Simulation summary

HSE06 + spin-orbit coupling predicts that conduction-band electrons in Sr₂O(CN₂) (R3̄m) has a S at carrier concentration 1e+18 cm⁻³ and T = 600 K of -681 μV/K, a S at carrier concentration 1e+19 cm⁻³ and T = 600 K of -483 μV/K, a S at carrier concentration 1e+20 cm⁻³ and T = 600 K of -288 μV/K and a S at carrier concentration 1e+21 cm⁻³ and T = 600 K of -118 μV/K.
r2SCAN + spin-orbit coupling gives free holes in RuAsP (Pmn2₁) (remark: The undoped crystal's own electrons and holes change the coefficient by 10 μV/K or more up to 10¹⁹ per cm³ at 600 K and up to 10²⁰ at 900 K, and the second set's often at heavier doping and lower temperature too. Those values hang on the gap, and on giving electrons and holes the same relaxation time. r2SCAN usually makes a gap too narrow. HSE06 gives these bands a gap of 0.95 eV) a S at carrier concentration 1e+18 cm⁻³ and T = 600 K of 196 μV/K, a S at carrier concentration 1e+19 cm⁻³ and T = 600 K of 457 μV/K, a S at carrier concentration 1e+20 cm⁻³ and T = 600 K of 290 μV/K and a S at carrier concentration 1e+21 cm⁻³ and T = 600 K of 139 μV/K.